PBEsol predicts that Mo5Ge2As2 in C2/m has a cell volume V of 293.2 Å³ and a number of atoms in the cell of 18.

PBE predicts that NbLaSr2O6 in P4/mmm has a cell volume V (10 atoms) of 164.1 Å³.

r2SCAN predicts that Cs3PO4 in I-42m has a cell volume V of 366.7 Å³ and a number of formula units Z of 2.

PET-OMat-S (machine-learned potential) gives Fe2BaP2 in I4/mmm a cell volume V (10 atoms) of 180.9 Å³ and a volume per atom of 18.09 Å³.

PBEsol gives YNi2B2C in I4/mmm a cell volume V of 126.6 Å³ and a number of formula units Z of 2.

PBE predicts that RbAgTe in P4/nmm has a cell volume V of 203.1 Å³ and a number of atoms in the cell of 6.

r2SCAN gives Cd4CsAs3 in P4/mmm a cell volume V (8 atoms) of 224.6 Å³.

HSE06 predicts that ZnCd4Te5 in I-4 has a cell volume V of 679.0 Å³ and a number of formula units Z of 2.

LDA gives Cd3SeTe2 in Imm2 a cell volume V of 377.2 Å³ and a number of atoms in the cell of 12.

r2SCANh predicts that AlZnON in Pca21 has a cell volume V (16 atoms) of 175.2 Å³.

r2SCAN gives PtRhSr4 in C2/c a cell volume V (Z = 4) of 777.1 Å³.

rVV10 predicts that V5ReFe4 in P4/mmm has a cell volume V (Z = 1) of 125.6 Å³ and a volume per atom of 12.56 Å³.